Sc-Co-Ir compound ScCoIr (Imma) | r²SCAN | local magnetic moment on Sc -0.15 μ_B | local magnetic moment on Co 1.81 μ_B | local magnetic moment on Ir 0.29 μ_B
calcium cobalt silicide CaCo2Si2 (I4/mmm), -2.4% biaxial strain in the (001) plane | HSE06 | volume per atom 14.2 A^3/atom
Ca-Au-In compound CaAuIn2 (Cmcm), (010) slab, 10.8 Å film | r²SCAN (remark: doubtful) | N(E) within ~0.2 eV of EF 0.346 states/eV per atom
barium tungsten oxide Ba2WO5 (Pnma), +1% uniaxial strain along [001] | r²SCAN (remark: without LO-TO splitting) | highest phonon wavenumber at q = 0 (without LO–TO splitting) 841 cm⁻¹
magnesium ruthenium antimonide MgRuSb (P4/nmm) | r²SCAN | Drude plasma frequency 3.70 eV | rms Fermi velocity ⟨v_F²⟩^(1/2) 4.03 ×10⁵ m/s | figure of merit ρ0λ 15.7 ×10⁻¹⁶ Ω m² | min. plasma freq. 2.47 eV | ωp,max 4.18 eV | ρλ product along the best axis 12.9 ×10⁻¹⁶ Ω m²
lithium calcium uranium sulfide Li3Ca2US6 (C2/m) | r2SCAN shifted to the HSE06 gap | photon energy hν at the 1 per micron onset of direct absorption 3.64 eV | computed energy difference ΔE (absorption onset minus band gap) 0.68 eV | photon energy hν at the 10 per micron onset of direct absorption 3.80 eV | optical absorption coefficient for vertical transitions at a wavelength of 589 nm 0.00 per μm | theoretical maximum power conversion efficiency of a 0.5 μm thick solar cell from direct absorption 2.0 %
BaY2Si2O7F2 (P-1), O monovacancy (V_O), site 2i at 0.29 0.55 0.64, in the growth that favours it most | r2SCAN with HSE06 band edges (remark: further charges may be stable) | ΔEf(q = +2) with the Fermi energy at the VBM -5.56 eV | ΔEf(q = +1) with the Fermi energy at the VBM -1.75 eV | ΔEf(q = 0) with the Fermi energy at the VBM 1.45 eV | ΔEf(q = -1) with the Fermi energy at the VBM 7.58 eV
cesium rubidium hafnium selenide CsRbHfSe3 (C2/c) | r2SCAN+rVV10 shifted to the HSE06 gap | refractive index (589 nm, nearly ⊥ bc plane) 2.16 | refractive index for 589 nm light polarised parallel to the b-axis 2.37 | index of refraction at 589 nm for light polarized 9° from the c-axis 2.47